Calculated properties

crystal, space group, method, cell volume V [Å³], number of formula units Z
RbNaZn2As2, "P-3m1, no. 164", LDA, 139.2, 1